Task: estimate the r2SCAN+U result for hexagonal Zn2Ni3O8 (zinc nickel oxide) (P63mc, No. 186).
Answer: unit cell volume 251.7 Å³, number of formula units Z 2 and volume per atom 9.680 Å³

Q: What does r2SCAN give for tetragonal intermetallic Ni2FeAl (I4/mmm, No. 139)?
A: The unit cell volume is 92.96 Å³, the number of formula units Z is 2 and the volume per atom is 11.62 Å³.